Computed values

* YbClF (P4/nmm, No. 129), electrons as charge carriers: r2SCAN + SOC (remark: The undoped crystal's own electrons and holes change the coefficient by 10 μV/K or more up to 10¹⁹ per cm³ at 600 K and up to 10²⁰ at 900 K, and the second set's often at heavier doping and lower temperature too. Those values hang on the gap, and on giving electrons and holes the same relaxation time. r2SCAN usually makes a gap too narrow. HSE06 gives these bands a gap of 2.61 eV) maximum PF/τ at 300 K 4.0 ×10¹⁰ W/(m K² s), maximum PF/τ at 600 K 13 ×10¹⁰ W/(m K² s), maximum PF/τ at 900 K 27 ×10¹⁰ W/(m K² s)
* InTl2Sc3Se6 (C2/m, No. 12): DFT-r2SCAN (remark: doubtful) m_e* 0.84 m_0
* Mn5V4Nb (P4/mmm, No. 123): DFT-r2SCAN mean atoms-in-molecules (AIM) charge on Nb 0.35 e, mean atoms-in-molecules (AIM) charge on V 0.58 e, mean atoms-in-molecules (AIM) charge on Mn -0.53 e
* InCsO2 (Pbca, No. 61): DFT-r2SCAN shear modulus 18 GPa, Young's modulus 49 GPa
* magnesium fluoride (Imma, No. 74): r2SCAN shifted to the HSE06 gap optical absorption edge at 1 μm⁻¹ (direct transitions only) 8.72 eV, calculated absorption threshold measured from the band-gap energy 0.12 eV, optical absorption edge at 10 μm⁻¹ (direct transitions only) 9.68 eV, linear absorption coefficient (direct transitions, 589 nm) 0.00 per μm, ideal solar cell efficiency for a 0.5 μm thick absorber with direct absorption only 0.0 %
* SrTlSeCl (R3m, No. 160): r2SCAN+rVV10 shifted to the HSE06 gap long-wavelength index of refraction 2.20, optical dielectric constant 4.84, index of refraction n for 589 nm light 2.33, long-wavelength birefringence 0.009, birefringence at 589 nm 0.017, Abbe number V_d 12
* Zn3MgO4 (Cm, No. 8), (10-1) face, Zn2O2-terminated, with MgZnO2 beneath, from the bulk band edges: DFT-HSE06 surface electron affinity (EA) 4.1 eV
* AlZn2Mg2 (P4/mbm, No. 127), (100) face, t_film = 13.2 Å: DFT-PBEsol calculated band gap E_g 0.0 eV
* rhombohedral LaGaO3 (R-3c): DFT-r2SCAN crystal density 7.23 g/cm^3, E_compound − E_competing phases -15 meV atom⁻¹, E_coh 6.02 eV per atom [measured: LaGaO3 (perovskite, Pnma): density 7.208 g/cm³ (from unit-cell volume)]
* fresnoite (TiBa2Si2O8), H at an interstitial site (H(i)): DFT-HSE06 (+1/0) charge transition level above the VBM 4.00 eV, (+1/0) charge transition level below the CBM 1.84 eV, (0/−1) charge transition level above the VBM 4.65 eV, (0/−1) charge transition level below the CBM 1.20 eV
* NaMg3Al6Si6O31B3H4 (R3m, No. 160): DFT-r2SCAN (remark: signs depend on the cell's orientation) electro-optic coefficient r33 -1.03 pm/V, electro-optic coefficient r22 -0.25 pm/V, electro-optic coefficient r13 -0.25 pm/V, electro-optic coefficient r51 0.08 pm/V
* MgCoGaO4 (P4122): r2SCAN+U occupation n_3d per Co atom 7.1, Co 3d-band center vs. VBM (occupied states) -1.96 eV, occupation n_4s per Ga atom 0.5, Ga 4s-band center vs. VBM (occupied states) -6.02 eV, occupation n_4p per Ga atom 0.7, Ga 4p-band center vs. VBM (occupied states) -4.02 eV
* Cs3MoO4 (P21/m): r2SCAN+U formation energy per atom -2.0 eV per atom
* NbNa4O5 (P-1, No. 2): DFT-r2SCAN shear modulus 42 GPa, Young's modulus 103 GPa
* Al3Pu (R-3m, No. 166): DFT-r2SCAN largest on-site spin moment (sphere-integrated) 4.99 μB
* Zn3HgSeTe3 (Pmm2, No. 25), +1.12% shear, axes [100] and [010]: HISS+SOC calculated minimum direct energy gap 1.408 eV, strain energy 0.178 meV atom⁻¹, τ 0.179 GPa
* InNiLa3 (C2/m, No. 12): DFT-r2SCAN 450 nm reflectance 55 %, 550 nm reflectance 58 %, 633 nm reflectance 59 %, 650 nm reflectance 58 %
* Ga3InSb4 (Pmn2_1, No. 31): DFT-HSE06 calculated band gap E_g 0.6 eV [measured: Ga0.75In0.25Sb (alloy, F-43m): band gap 0.5 eV (polycrystal, 300 K, electrical and optical)]
* Cd3Te2O6Cl2 (C2/m, No. 12): r2SCAN+rVV10 convex hull distance ΔE_hull 52 meV atom⁻¹, E_coh 3.48 eV per atom, crystal density 5.25 g/cm^3, formation energy E_f calculated with spin–orbit coupling (SOC) -1.260 eV per atom
* Mg9Y2La (R-3m, No. 166): DFT-r2SCAN Mg–Mg nearest-neighbor distance 2.99 Å, closest La–Mg contact distance 3.50 Å, closest Y–Mg contact distance 3.51 Å
* HfSr6O8 (Fm-3m, No. 225), (100) face, Sr2HfO4-terminated, with O beneath, from the bulk band edges: DFT-HSE06 surface electron affinity (EA) 0.1 eV
* Ir3Si(001) on top of Ba2ZnBi2(010): r2SCAN+rVV10 minimum atom–atom distance between film and substrate 2.78 Å, interface dipole potential step ΔV 2.59 eV
* LaYIrPd (F-43m): DFT-r2SCAN real part of the dielectric function at 633 nm -0.92, dielectric loss factor ε″ at 633 nm wavelength 15
* MnSbTe (P2_1/c, No. 14): DFT-HSE06 calculated band gap E_g 0.0 eV